Calculated properties

## Ca2RuRhGe2 (space group P-4m2)
DFT-r2SCAN results
volume of the conventional unit cell: 122.2 Å³
number of formula units Z: 1

## Sn (tin) (space group P4/nmm)
DFT-PBEsol results
volume of the conventional unit cell (2 atoms): 55.10 Å³
volume per atom: 27.55 Å³

## V2C (divanadium carbide) (space group P-3m1)
PET-OMAD-S (machine-learned potential) results
volume of the conventional unit cell (3 atoms): 31.68 Å³

## AlBAs2 (space group R3m)
MACE-MPA-0 (machine-learned potential) results
volume of the conventional unit cell (hexagonal axes, 12 atoms): 227.5 Å³

## MgHfPd2 (space group Fm-3m)
SCAN results
volume of the conventional unit cell: 264.5 Å³
number of formula units Z: 4

## Mn2MoTc2F15 (space group Cc)
r2SCAN+U results
volume of the conventional unit cell: 1108 Å³
number of formula units Z: 4

## TiFePt2 (space group I4/mmm)
r2SCAN-L results
volume of the conventional unit cell: 116.8 Å³
number of formula units Z: 2

## alpha-ThSi2-type lanthanum disilicide (space group I41/amd)
DFT-PBEsol results
volume of the conventional unit cell (12 atoms): 252.3 Å³
volume per atom: 21.03 Å³